First-principles data

At the r²SCAN level, a neutral S monovacancy in ordered MgTe$_{0.75}$S$_{0.25}$ [Pmm2] shows a vacancy-induced change in total magnetic moment of 0.00 μ_B.